{"compound": "ThIrSi3", "space_group": "I4mm", "method": "PET-OMat-S (machine-learned potential)", "unit-cell volume (Z = 2) [Å³]": 177.9, "volume per atom [Å³]": 17.79}
{"compound": "Cu1 Ni3", "space_group": "P-6m2, hexagonal", "method": "r2SCAN", "unit cell volume [Å³]": 43.04, "number of formula units Z": 1}